First-principles data

| Crystal | Symmetry | Case | Functional | Remark | Result |
|---|---|---|---|---|---|
| Hf2TiS6 | - | neutral S vacancy in a sheet, 36-atom cell | r2SCAN+D3(BJ) | - | E_vac − E_CBM 5.38 eV |
| cubic AuPd4Sc | F-43m | - | PET-OMat-S (machine-learned potential) | - | K_0 139 GPa |
| (010)-oriented monoclinic La6PSb5 surface | C2/m | 13.5 Å thick film | LDA | - | average DOS within approximately ±0.2 eV of the Fermi level 0.341 states/eV per atom |
| C4H4N8 | P21/c | - | r2SCAN+rVV10 shifted to the HSE06 gap | - | calculated absorption edge offset above E_g 0.06 eV; photon energy hν at the 10 per micron onset of direct absorption 3.49 eV; α at 589 nm (direct transitions only) 0.00 per μm; ideal solar cell efficiency for a 0.5 μm thick absorber with direct absorption only 1.4 % |
| orthorhombic silicon monoselenide (SiSe) | Cmc2_1 | - | r2SCAN + spin-orbit coupling | The undoped crystal's own electrons and holes change the coefficient by 10 μV/K or more up to 10¹⁸ per cm³ at 600 K and up to 10¹⁹ at 900 K, and the second set's often at heavier doping and lower temperature too. Those values, of which some even have their sign reversed, hang on the gap, and on giving electrons and holes the same relaxation time. r2SCAN usually makes a gap too narrow. HSE06 gives these bands a gap of 1.01 eV | conductivity-to-relaxation-time ratio (undoped, a direction, 300 K) 8.2e-06 ×10¹⁸ per Ω m s; conductivity-to-relaxation-time ratio (undoped, a direction, 600 K) 0.0096 ×10¹⁸ per Ω m s; conductivity-to-relaxation-time ratio (undoped, a direction, 900 K) 0.13 ×10¹⁸ per Ω m s; undoped electrical conductivity over relaxation time along the b axis at room temperature 6.3e-06 ×10¹⁸ per Ω m s; undoped electrical conductivity over relaxation time along the b axis at 600 K 0.0061 ×10¹⁸ per Ω m s; undoped electrical conductivity over relaxation time along the b axis at 900 K 0.073 ×10¹⁸ per Ω m s |
| orthorhombic CaGaInO4 | Cmcm | - | r²SCAN | - | E_hull 95 meV/atom; cohesive energy of the solid 4.94 eV per atom; ρ_calc 4.97 g/cm3 |
| orthorhombic CsMnO4P | Pna2_1 | - | r2SCAN+U | - | conduction-band effective mass 0.48 m0 |
| C12H8FeN4S2 | C2/c | - | r2SCAN+rVV10 | - | elastic stiffness constant C44 3.6 GPa; elastic stiffness constant C55 15.8 GPa; elastic stiffness constant C66 2.1 GPa; elastic stiffness constant C15 -11.7 GPa; elastic stiffness constant C25 4.7 GPa; elastic stiffness constant C35 -17.2 GPa |
| monoclinic AlGaIn2S6 | C2/c | - | HSE06 | - | electronic contribution to the dielectric constant 5.50; refractive index 2.35; linear birefringence 0.060; reflectivity below the band gap 0.162; electronic part of the polarisability (α_el) 33.1 Å³ per formula unit |
| orthorhombic AlTaW | Fmm2 | - | MACE-MPA-0 (machine-learned potential) | - | Hill-averaged shear modulus G_H 77.52 GPa; Young's modulus E in the Hill approximation 204.8 GPa; Voigt-Reuss-Hill Poisson ratio ν_VRH 0.321; longitudinal wave velocity of the polycrystalline aggregate 4.686 km s⁻¹; speed of sound (shear waves, polycrystal) 2.406 km s⁻¹; Θ_D (elastic) 317.1 K |
| monoclinic Al3Ba2Cu6Sr | C2/m | - | PBEsol | - | highest phonon frequency at q = 0 for the cell used in the calculation 322.6 cm-1; excess enthalpy over a mechanical mixture of R-3m BaCu2Al and R-3m SrCu2Al 2.278 meV/atom |
| tetragonal AgAlHg2S4 | I-42m | - | HSE06 | - | lattice thermal conductivity along the a axis at room temperature from the Boltzmann transport equation with HSE06 0.90 W/(m K); b-axis lattice thermal conductivity at room temperature (HSE06, phonon BTE) 0.90 W/(m K); BTE-predicted c-direction phonon thermal conductivity κ_ph at room temperature in HSE06 0.77 W/(m K); phonon mean free path at 50% cumulative lattice thermal conductivity at room temperature (BTE, HSE06) 62.2 nm; isotropic average of κ_l at room temperature in the absence of isotopic disorder (HSE06 Boltzmann transport calculation) 0.86 W/(m K); Γ_4ph/Γ_total of heat-carrying modes (300 K, BTE, HSE06) 34.2 % |
| C6H9NO3 | Pca21 | - | r2SCAN+rVV10 shifted to the HSE06 gap | - | n_∞ 1.59; electronic contribution to the dielectric constant 2.53; n at 589 nm 1.61; optical birefringence (λ → ∞) 0.035; birefringence at 589 nm 0.039; Abbe value 59 |
| monoclinic Br5Li2Ni | Cm | (010)-plane biaxial strain: +0.8% | HSE12 | - | calculated energy gap 1.09 eV |
| cubic scandia | - | Zr_Sc–V_Sc pair | HSE06 | the host may rearrange around Zr_Sc–v_Sc(+2); shallow levels aren't counted | highest stable charge state q_max 2 e |
| tetragonal CaIr4LaSi4 | P4/mmm | - | r²SCAN | - | shear modulus G 103 GPa; modulus of elasticity in tension 253 GPa; Poisson's ratio ν 0.23; ρ_calc 10.3 g/cm3; hydrostatic bulk modulus 149 GPa; universal elastic anisotropy index 0.29 |